Crystal & Method & Result \\
\hline
P2$_1$/m titanium trisulfide (001)/F$\bar{4}$3m indium phosphide (110) stack & r2SCAN+rVV10 with HSE06 band edges & VBO (TiS$_3$ relative to InP) -0.26 eV; CBO (TiS$_3$ relative to InP) -0.55 eV \\
I4/m barium calcium tungstate (110)/Fm$\bar{3}$m strontium sulfide (100) stack & r2SCAN+rVV10 with HSE06 band edges & VBO (Ba$_2$CaWO$_6$ relative to SrS) -2.07 eV; CBO (Ba$_2$CaWO$_6$ relative to SrS) -1.24 eV \\